DFT results

Calculations on CaMnTi2N4 in Cmcm, no. 63 with r2SCAN yield a volume of the conventional unit cell of 351.4 Å³ and a number of formula units Z of 4.
Calculations on Na2Pt3Se4 in Fmmm, no. 69 with r2SCAN yield a unit cell volume (36 atoms) of 839.5 Å³ and a volume per atom of 23.32 Å³.
With PBE, we obtain for Sr2SnRuO6 in I4/m, no. 87 a unit-cell volume (Z = 2) of 268.9 Å³.
With PBE, we obtain for LiAgTa2O6 in R3, no. 146 a volume of the conventional unit cell (hexagonal axes) of 356.6 Å³ and a number of formula units Z of 3.